{"compound": "ZrU3Rb3S8", "space_group": "R-3m, No. 166", "method": "r2SCAN+rVV10", "saturation magnetization [T]": 0.24, "P(EF) [%]": 92}
{"compound": "Te2O3F2", "space_group": "P-1, No. 2", "system": "Te(i)", "method": "r2SCAN+rVV10 with HSE06 band edges", "remark": "further charges may be stable", "ZPL for capture of a valence-band hole (initial charge state +1) [eV]": 2.72, "E_rel (h⁺ capture at q = +1) [eV]": 0.87, "average vibrational quantum for hole capture by a center of charge +1 [meV]": 38, "lower bound on the electron–phonon coupling strength (Huang–Rhys S) for hole capture at defect charge +1": 22.8, "luminescence band maximum for radiative capture of a hole by the defect with charge +1 [eV]": 1.85}
{"compound": "VCeOTe2", "space_group": "C2/m, No. 12", "method": "r2SCAN", "d(log moment)/d(log volume)": 0.42, "bulk modulus −V(∂P/∂V) [GPa]": 61.2}
{"compound": "Cr3NiNa3S8", "space_group": "R-3m, No. 166", "method": "r2SCAN", "effective mass of electrons in the (001) plane [mₑ]": 0.57, "electron effective mass along the c axis [mₑ]": 1.2}
{"compound": "LaMgIn5", "space_group": "P4/mmm", "method": "r2SCAN", "In 5p orbital occupancy per atom": 2.0, "In 5p-band center vs. EF (occupied states) [eV]": -2.67}
{"compound": "MgMnO3", "space_group": "Pnma", "method": "r2SCAN+U shifted to the HSE06 gap", "refractive index in the long-wavelength limit": 2.50, "high-frequency dielectric constant ε∞": 6.26, "index of refraction n for 589 nm light": 2.73, "long-wavelength birefringence": 0.090, "birefringence value (Δn) at λ = 589 nm": 0.162, "absorption threshold for vertical transitions at α = 1 μm⁻¹ [eV]": 2.82}
{"compound": "MnInTiS3", "space_group": "Cmcm", "method": "HSE06", "calculated Eg (direct) [eV]": 0.77}
{"compound": "WPbS2Se2", "space_group": "C2/m, No. 12", "method": "r2SCAN+rVV10", "average Pb-site bond length (6 nearest neighbors) [angstrom]": 2.880}